Simulation summary

At the PBE level, MgCrN2 (space group #122) shows a magnetic moment per formula unit of 1.93 μB.

According to LDA, MnIrCoAl (space group #129) (remark: another spin order may be lower) has a magnetic moment per formula unit of 4.13 μB.

At the r²SCAN+U level, Ca2CrZrO6 (space group #14) shows a magnetic moment per formula unit of 2.0 μB.

At the r²SCAN+U+rVV10 level, V3SCl7 (space group #8) shows a magnetic moment per formula unit of 0.00 μB.

According to PBE, BaSi3 (space group #139) has a magnetic moment per formula unit of 0.00 μB.

According to r2SCAN, Sc2Mn3Co (space group #63) has a magnetic moment per formula unit of 2.45 μB.

At the r2SCAN level, Cu16Zn7MnSn8Se24S8 (space group #1) (remark: the magnetic order is undecided) shows a magnetic moment per formula unit of 5.00 μB.

According to r2SCAN, NaTa6W7Sb2 (space group #123) has a magnetic moment per formula unit of 0.00 μB.

According to HSE06, Be4TeO7 (space group #216) has a magnetic moment per formula unit of 0.00 μB.

At the PBE+U level, GdPd3Ga2 (space group #191) (remark: another spin order may be lower) shows a magnetic moment per formula unit of 7.3 μB.

At the r²SCAN+rVV10 level, CuAlTe2 (copper aluminum ditelluride) (space group #29) shows a magnetic moment per formula unit of 0.00 μB.

According to r2SCAN, TiOs2Zn (space group #225) has a magnetic moment per formula unit of 0.00 μB.